| formula | space group | functional | result |
|---|---|---|---|
| Ti₃VGa₂N₂ | P3m1 | r2SCAN | energy above the ground-state hull 24 meV/atom; cohesive energy Ec 5.46 eV per atom; electronic density of states at the Fermi level N(EF) 0.38 per eV per atom; γ_band 7.20 mJ/(mol K²); mass density 5.97 g/cm³ |
| Y5RuRh4 | P4/mmm | r2SCAN | energy above the ground-state hull 4 meV/atom; cohesive energy Ec 5.64 eV per atom; electronic density of states at the Fermi level N(EF) 0.36 per eV per atom; γ_band 8.6 mJ/(mol K²); mass density 8.01 g/cm³ |
| Ta₂Nb₄Au₃C₃ | C2/c | r2SCAN | energy above the ground-state hull 17 meV/atom; cohesive energy Ec 6.71 eV per atom; electronic density of states at the Fermi level N(EF) 0.50 per eV per atom; γ_band 14.0 mJ/(mol K²); mass density 12.64 g/cm³; ΔEf with SOC -0.493 eV per atom |
| CuGa₂Se₃S | P1 | r2SCAN | energy above the ground-state hull 63 meV/atom; cohesive energy Ec 3.43 eV per atom; electronic density of states at the Fermi level N(EF) 0.76 per eV per atom; γ_band 12.60 mJ/(mol K²); mass density 4.97 g/cm³ |
| ZrMnIr | Imma | r2SCAN | energy above the ground-state hull 0.0 meV/atom; cohesive energy Ec 6.05 eV per atom; electronic density of states at the Fermi level N(EF) 0.63 per eV per atom; γ_band 4.47 mJ/(mol K²); mass density 11.49 g/cm³; ΔEf with SOC -0.713 eV per atom |
| Ba₆MgGa | I4/mmm | r2SCAN | energy above the ground-state hull 25 meV/atom; cohesive energy Ec 2.22 eV per atom; electronic density of states at the Fermi level N(EF) 0.60 per eV per atom; γ_band 11.36 mJ/(mol K²); mass density 3.66 g/cm³ |
| CaZr₄Ru₅ | P4/mmm | r2SCAN | energy above the ground-state hull 31 meV/atom; cohesive energy Ec 6.18 eV per atom; electronic density of states at the Fermi level N(EF) 0.33 per eV per atom; γ_band 7.7 mJ/(mol K²); mass density 8.47 g/cm³ |
| Na2CuMnI6 | R3 | r²SCAN+U+rVV10 | energy above the ground-state hull 102 meV/atom; electronic density of states at the Fermi level N(EF) 0.54 per eV per atom; γ_band 12.7 mJ/(mol K²); mass density 4.47 g/cm³; ΔEf with SOC -0.785 eV per atom |
| BaLaMn₂Se₅ | P4/mmm | r²SCAN+rVV10 | energy above the ground-state hull 66 meV/atom; cohesive energy Ec 4.56 eV per atom; electronic density of states at the Fermi level N(EF) 0.12 per eV per atom; γ_band 2.43 mJ/(mol K²); mass density 5.51 g/cm³ |
| AmTa₄O₁₁ | P6₃22 | r2SCAN | energy above the ground-state hull 0.0 meV/atom; cohesive energy Ec 7.25 eV per atom; electronic density of states at the Fermi level N(EF) 0.36 per eV per atom; γ_band 13.6 mJ/(mol K²); mass density 9.03 g/cm³; ΔEf with SOC -3.157 eV per atom |
| Ni7Ir2Cu2 | P-1 | r2SCAN | energy above the ground-state hull 52 meV/atom; cohesive energy Ec 4.92 eV per atom; electronic density of states at the Fermi level N(EF) 0.92 per eV per atom; γ_band 23.9 mJ/(mol K²); mass density 12.1 g/cm³; ΔEf with SOC 0.040 eV per atom |
| Cu₉Se₈ | R3m | r2SCAN | energy above the ground-state hull 21 meV/atom; cohesive energy Ec 3.43 eV per atom; electronic density of states at the Fermi level N(EF) 0.74 per eV per atom; γ_band 29.8 mJ/(mol K²); mass density 6.02 g/cm³ |
| GaSbTe₂ | R3̄m | r²SCAN+rVV10 | energy above the ground-state hull 136 meV/atom; cohesive energy Ec 2.84 eV per atom; electronic density of states at the Fermi level N(EF) 0.03 per eV per atom; γ_band 0.32 mJ/(mol K²); mass density 6.44 g/cm³; ΔEf with SOC -0.124 eV per atom |
| Hf₄MnRu₃ | Pmmm | r2SCAN | energy above the ground-state hull 37 meV/atom; cohesive energy Ec 6.59 eV per atom; electronic density of states at the Fermi level N(EF) 0.31 per eV per atom; γ_band 5.92 mJ/(mol K²); mass density 13.46 g/cm³; ΔEf with SOC -0.657 eV per atom |
| YScPd₂ | P4/mmm | r2SCAN | energy above the ground-state hull 48 meV/atom; cohesive energy Ec 4.95 eV per atom; electronic density of states at the Fermi level N(EF) 0.61 per eV per atom; γ_band 5.76 mJ/(mol K²); mass density 7.32 g/cm³ |
| TiTa₂Sn | Cmcm | r2SCAN | energy above the ground-state hull 62 meV/atom; cohesive energy Ec 6.12 eV per atom; electronic density of states at the Fermi level N(EF) 0.92 per eV per atom; γ_band 8.64 mJ/(mol K²); mass density 11.42 g/cm³; ΔEf with SOC -0.156 eV per atom |
| Y₃ZrCu₄ | P4/mmm | r2SCAN | energy above the ground-state hull 41 meV/atom; cohesive energy Ec 4.39 eV per atom; electronic density of states at the Fermi level N(EF) 0.54 per eV per atom; γ_band 10.24 mJ/(mol K²); mass density 6.40 g/cm³ |
| Ti₆CuZn₅ | Cmmm | r2SCAN | energy above the ground-state hull 39 meV/atom; cohesive energy Ec 3.48 eV per atom; electronic density of states at the Fermi level N(EF) 0.29 per eV per atom; γ_band 8.4 mJ/(mol K²); mass density 6.15 g/cm³ |
| Ta₂Cr₃Ga | R3̄m | r2SCAN | energy above the ground-state hull 88 meV/atom; cohesive energy Ec 4.93 eV per atom; electronic density of states at the Fermi level N(EF) 0.61 per eV per atom; γ_band 8.64 mJ/(mol K²); mass density 11.69 g/cm³; ΔEf with SOC -0.070 eV per atom |
| Er₂Ni₂In | P4/mbm | r2SCAN | energy above the ground-state hull 29 meV/atom; electronic density of states at the Fermi level N(EF) 0.56 per eV per atom; γ_band 6.60 mJ/(mol K²); mass density 9.87 g/cm³ |
| HgTaS₂ | R3̄m | r²SCAN+rVV10 | energy above the ground-state hull 54 meV/atom; cohesive energy Ec 4.68 eV per atom; electronic density of states at the Fermi level N(EF) 0.41 per eV per atom; γ_band 3.80 mJ/(mol K²); mass density 8.64 g/cm³; ΔEf with SOC -0.851 eV per atom |
| KAmPo₂ | R3̄m | r²SCAN+rVV10 | energy above the ground-state hull 9 meV/atom; cohesive energy Ec 3.28 eV per atom; electronic density of states at the Fermi level N(EF) 0.82 per eV per atom; γ_band 7.72 mJ/(mol K²); mass density 7.44 g/cm³; ΔEf with SOC -1.129 eV per atom |
| ScPd₅Sb | P4/mmm | r2SCAN | energy above the ground-state hull 0.0 meV/atom; cohesive energy Ec 4.58 eV per atom; electronic density of states at the Fermi level N(EF) 0.21 per eV per atom; γ_band 3.43 mJ/(mol K²); mass density 9.67 g/cm³; ΔEf with SOC -0.707 eV per atom |
| Y₄NiZn | F4̄3m | r2SCAN | energy above the ground-state hull 18 meV/atom; cohesive energy Ec 4.02 eV per atom; electronic density of states at the Fermi level N(EF) 0.84 per eV per atom; γ_band 11.94 mJ/(mol K²); mass density 5.38 g/cm³ |
| SrPdZrS₃ | P2₁/m | r2SCAN | energy above the ground-state hull 24 meV/atom; cohesive energy Ec 5.14 eV per atom; electronic density of states at the Fermi level N(EF) 0.13 per eV per atom; γ_band 1.80 mJ/(mol K²); mass density 5.01 g/cm³ |
| ZrV₃Rh₆ | P2₁/m | r2SCAN | energy above the ground-state hull 44 meV/atom; cohesive energy Ec 5.75 eV per atom; electronic density of states at the Fermi level N(EF) 0.73 per eV per atom; γ_band 17.2 mJ/(mol K²); mass density 9.99 g/cm³ |
| TaFe₂Ni₉ | P4/mmm | r2SCAN | energy above the ground-state hull 25 meV/atom; cohesive energy Ec 5.11 eV per atom; electronic density of states at the Fermi level N(EF) 0.49 per eV per atom; γ_band 13.7 mJ/(mol K²); mass density 10.09 g/cm³; ΔEf with SOC -0.177 eV per atom |
| NbV₃Te₈ | Cm | r²SCAN+rVV10 | energy above the ground-state hull 80 meV/atom; cohesive energy Ec 3.93 eV per atom; electronic density of states at the Fermi level N(EF) 0.32 per eV per atom; γ_band 9.0 mJ/(mol K²); mass density 6.49 g/cm³; ΔEf with SOC -0.464 eV per atom |
| Y₃SnSe₂ | C2/c | r²SCAN+rVV10 | energy above the ground-state hull 0.0 meV/atom; cohesive energy Ec 5.36 eV per atom; electronic density of states at the Fermi level N(EF) 0.27 per eV per atom; γ_band 3.84 mJ/(mol K²); mass density 5.81 g/cm³; ΔEf with SOC -1.710 eV per atom |
| Zr₂Sb | P6̄2m | r2SCAN | energy above the ground-state hull 45 meV/atom; cohesive energy Ec 5.34 eV per atom; electronic density of states at the Fermi level N(EF) 1.01 per eV per atom; γ_band 7.14 mJ/(mol K²); mass density 7.38 g/cm³; ΔEf with SOC -0.700 eV per atom |
| Sr₂NiRh₄Sb₃ | P4̄m2 | r2SCAN | energy above the ground-state hull 22 meV/atom; cohesive energy Ec 4.41 eV per atom; electronic density of states at the Fermi level N(EF) 0.60 per eV per atom; γ_band 14.1 mJ/(mol K²); mass density 8.07 g/cm³; ΔEf with SOC -0.639 eV per atom |
| Y₅Co₂Ge | I4/mcm | r2SCAN | energy above the ground-state hull 50 meV/atom; cohesive energy Ec 4.56 eV per atom; electronic density of states at the Fermi level N(EF) 0.59 per eV per atom; γ_band 11.12 mJ/(mol K²); mass density 5.54 g/cm³ |